With rMS-RPBEl, we obtain for cubic Gd3ScO (Pm-3m) ((001) in-plane biaxial strain of +2.4%, no out-of-plane cell relaxation) (remark: not the ground state) a DOS near EF (about ±0.2 eV) of 1.016 states/eV per atom, a spin polarisation near the Fermi level of -20.10 % and a largest local spin magnetic moment μ_spin of 6.996 μB. With PBEsol, we obtain for the orthorhombic V3Mo (010) surface (Immm) (12.8 Å thick layer) a DOS near EF (about ±0.2 eV) of 1.398 states/eV per atom. Calculations on the rhombohedral Fe7Pt6 (10-11) surface (R-3m) (12.2 Å thick layer) with BEEF-vdW yield a DOS near EF (about ±0.2 eV) of 0.737 states/eV per atom, a spin polarisation near the Fermi level of -54.38 % and a largest local spin magnetic moment μ_spin of 3.081 μB. Calculations on orthorhombic Nb2Ir5Mn (Amm2) with r2SCAN yield a DOS near EF (about ±0.2 eV) of 0.454 states/eV per atom, a spin polarisation near the Fermi level of 6.07 % and a largest local spin magnetic moment μ_spin of 3.531 μB.